Computed values

| crystal | symmetry | functional | result |
|---|---|---|---|
| Sn$_{8}$SrBa$_{3}$ | Pmn2$_{1}$ | HSE03 | unit cell volume 863.4 Å³; number of formula units Z 2 |
| Ir$_{3}$Ti$_{3}$SiGe$_{2}$ | P$\bar{6}$2m | PET-MAD-S 1.6 (machine-learned potential) | unit-cell volume (9 atoms) 133.5 Å³ |
| Rh$_{3}$Mn$_{2}$In | P4/mmm | LAK | unit cell volume (6 atoms) 94.72 Å³; volume per atom 15.79 Å³ |
| W4Se3Te5 | Pm | PBE+D3(BJ) | unit cell volume 275.7 Å³; number of formula units Z 1 |